Within DD-RSH-CAM, a magnesium-on-scandium substitution in In4O9Sc2 (P-3c1, trigonal) (remark: further charges may be stable) is found to have an ε(0/−) − E_v of 1.73 eV and an E_c − ε(0/−) of 3.33 eV. Within r²SCAN with HSE06 band edges, Ti2N on 4H-SiC(000-1) (remark: this method failed its lab check) is found to have a φ_Bn of 1.43 eV and a φ_Bp of 1.71 eV. AuH6LiRb2 (I4/mmm, tetragonal) (uniaxially strained by -1% along [100]) was studied in HSE06, where its volume per atom equals 16 Å3/atom. Ca2In8Ni (P4/mmm, tetragonal) was studied in r2SCAN, where its mean Ca Bader volume equals 14.2 Å^3, its mean Ni Bader volume equals 16.6 Å^3 and its mean In Bader volume equals 27.0 Å^3. Within LDA, Cl substituting for O in La5Sn3O (Fmmm) (1 in 4) (remark: doubtful: it includes the strain energy of another functional's geometry) is found to have an energy of substitution of 3.2 eV. a lanthanum(111) (Fm-3m)/AgScO2(01-12) (R-3m) stack was studied in r²SCAN+rVV10, where its shortest interatomic distance across the interface equals 2.32 Å and its interfacial dipole shift equals 0.11 eV. beta-tungsten oxide (O29W10) was studied in r²SCAN+U, where its spin polarization of the current equals 9 %. Co2Si2Sr (Fddd, orthorhombic) was studied in r2SCAN, where its stiffness matrix element C11 equals 125 GPa, its stiffness matrix element C12 equals 42.8 GPa, its stiffness matrix element C13 equals 93.0 GPa, its stiffness matrix element C22 equals 195 GPa, its stiffness matrix element C23 equals 87.4 GPa and its stiffness matrix element C33 equals 184 GPa. Within r2SCAN, Y2Pd3AlSi4 (P-4m2) is found to have an Y 4d contribution to N(E_F) in states per eV per Y atom of 0.39, a Pd 4d contribution to N(E_F) in states per eV per Pd atom of 0.15, an Al 3p contribution to N(E_F) in states per eV per Al atom of 0.12 and a Si 3p contribution to N(E_F) in states per eV per Si atom of 0.24. Within r2SCAN, AlFeRuTa (F-43m, cubic) is found to have a wavenumber of the most intense infrared band of 197 cm^-1, a band strength A of the most intense IR absorption of 2240 km/mol, a sum of IR intensities of 3891 km/mol and a maximum polar-mode LO frequency ω_LO of 361 cm^-1. CaO12Pu3Rb2 (C2, monoclinic) was studied in r2SCAN, where its electron effective mass along the b axis equals 6.0 m₀ and its effective mass of electrons at an angle of 21° to the normal of the ab plane equals 37 m₀. Within r2SCAN, Rh2S6SiZn (Imma, orthorhombic) is found to have a ΔE_f of -0.7 eV/atom.